{"formula": "CsCuF4", "sg": "P4/mmm, tetragonal", "xc": "SCAN", "volume of the conventional unit cell [Å³]": 92.94, "number of atoms in the cell": 6, "volume per atom [Å³]": 15.49}
{"formula": "Ca2P2Se6", "sg": "R-3, rhombohedral", "xc": "r2SCAN+rVV10", "unit-cell volume (hexagonal axes, Z = 3) [Å³]": 803.7, "volume per atom [Å³]": 26.79}
{"formula": "YPS4", "sg": "I41/acd", "xc": "r2SCAN+rVV10", "conventional cell volume [Å³]": 2159, "number of formula units Z": 16, "volume per atom [Å³]": 22.49}
{"formula": "WMoO5", "sg": "I4mm, tetragonal", "xc": "CHGNet 0.3.0 (machine-learned potential)", "cell volume V [Å³]": 258.5, "number of formula units Z": 2, "volume per atom [Å³]": 18.46}
{"formula": "CaMg2", "sg": "I4/mmm, tetragonal", "xc": "LAK", "volume of the unit cell [Å³]": 167.9, "number of formula units Z": 2, "volume per atom [Å³]": 27.98}
{"formula": "ordered Cd0.5Zn1.5PbO4", "sg": "R-3m, rhombohedral", "xc": "PBEsol", "cell volume V (hexagonal axes) [Å³]": 534.6, "number of atoms in the cell": 42}
{"formula": "BiTh3Se4Cl", "sg": "Amm2", "xc": "HSEsol", "cell volume [Å³]": 455.2, "number of atoms in the cell": 18}
{"formula": "Ba2Te2Se5", "sg": "Imma, orthorhombic", "xc": "r2SCAN+rVV10", "cell volume V [Å³]": 1260, "number of formula units Z": 4}
{"formula": "VMo", "sg": "Fd-3m, cubic", "xc": "r²SCAN", "unit cell volume (Z = 8) [Å³]": 230.1, "volume per atom [Å³]": 14.38}
{"formula": "Ag5AuO4", "sg": "C2/m, monoclinic", "xc": "PBEsol", "unit cell volume [Å³]": 319.5, "number of formula units Z": 2, "volume per atom [Å³]": 15.98}
{"formula": "BaNi2Si", "sg": "Pmmn", "xc": "PBEsol", "volume of the unit cell (Z = 2) [Å³]": 153.6}
{"formula": "NiIrF6", "sg": "R-3, rhombohedral", "xc": "r²SCAN", "conventional cell volume (hexagonal axes) [Å³]": 288.7, "number of atoms in the cell": 24}
{"formula": "Hf3ZrN2", "sg": "Amm2", "xc": "PBE", "unit-cell volume [Å³]": 188.8, "number of formula units Z": 2}
{"formula": "TiTaNb2", "sg": "P4mm", "xc": "AM05", "unit cell volume [Å³]": 69.29, "number of atoms in the cell": 4}
{"formula": "MgBe2P2", "sg": "P-3m1, trigonal", "xc": "HSE06", "volume of the conventional unit cell [Å³]": 70.95, "number of formula units Z": 1}
{"formula": "GST-124", "sg": "I-4m2, tetragonal", "xc": "r²SCAN", "cell volume (Z = 2) [Å³]": 445.3}
{"formula": "zincblende magnesium telluride", "xc": "r²SCAN", "cell volume V (8 atoms) [Å³]": 269.6}
{"formula": "Lu2VBiO8", "sg": "I-4", "xc": "r²SCAN", "volume of the unit cell [Å³]": 290.3, "number of formula units Z": 2}
{"formula": "Ti2HfVGe2", "sg": "P-4m2, tetragonal", "xc": "HSE06", "unit cell volume [Å³]": 99.61, "number of atoms in the cell": 6, "volume per atom [Å³]": 16.60}
{"formula": "YGa2", "sg": "P6/mmm, hexagonal", "xc": "PBE", "unit-cell volume [Å³]": 63.46, "number of atoms in the cell": 3, "volume per atom [Å³]": 21.15}
{"formula": "C15 Laves phase CeIr2", "xc": "PBE", "cell volume (24 atoms) [Å³]": 443.0}
{"formula": "Sr2WRe2O12", "sg": "Pba2, orthorhombic", "xc": "r²SCAN", "unit cell volume [Å³]": 1348, "number of atoms in the cell": 68}
{"formula": "molybdenum(IV) oxide", "sg": "P63/mmc, hexagonal", "xc": "r2SCAN+rVV10", "cell volume [Å³]": 67.26, "number of formula units Z": 2, "volume per atom [Å³]": 11.21}
{"formula": "FeGa2O4", "sg": "P-3m1, trigonal", "xc": "r2SCAN+rVV10", "volume of the unit cell (7 atoms) [Å³]": 77.85}